First-principles data

Calculations on C2 N2 Nb1 Ta1 W2 in #25 with MACE-MPA-0 (machine-learned potential) yield a volume of the conventional unit cell of 84.31 Å³, a number of formula units Z of 1 and a volume per atom of 10.54 Å³.
With r²SCAN, we obtain for rock-salt ZrN a volume of the conventional unit cell of 96.55 Å³ and a number of formula units Z of 4.
Calculations on C1 Cr5 Ge3 in #193 with r²SCAN yield a volume of the conventional unit cell of 234.4 Å³, a number of formula units Z of 2 and a volume per atom of 13.02 Å³.
Calculations on CaGeO3 in C2/c with SevenNet-0 (machine-learned potential) yield a volume of the conventional unit cell (Z = 8) of 557.0 Å³.
With PET-OMat-S (machine-learned potential), we obtain for Al1 Mg3 in #221 a volume of the conventional unit cell of 84.08 Å³ and a number of atoms in the cell of 4.
With PBE+D3(BJ), we obtain for Cd2 S1 Se1 in #156 a volume of the conventional unit cell of 107.4 Å³ and a number of formula units Z of 1.
With r²SCAN, we obtain for Cr1 Gd2 N2 in #139 a volume of the conventional unit cell of 158.6 Å³, a number of atoms in the cell of 10 and a volume per atom of 15.86 Å³.
With PBEsol, we obtain for GaAlP2 in P3m1 a volume of the conventional unit cell of 243.5 Å³ and a number of atoms in the cell of 12.
Calculations on Ba1 C3 Pt1 in #191 with r²SCAN yield a volume of the conventional unit cell of 163.1 Å³ and a number of atoms in the cell of 10.
Calculations on CoP₃ skutterudite with HSE06+D3 yield a volume of the conventional unit cell of 433.3 Å³ and a number of formula units Z of 8.
Calculations on F3 P1 in #173 with r²SCAN+rVV10 yield a volume of the conventional unit cell of 150.1 Å³ and a number of formula units Z of 2.
Calculations on Co7 V3 in #12 with PBEsol yield a volume of the conventional unit cell of 212.3 Å³ and a number of atoms in the cell of 20.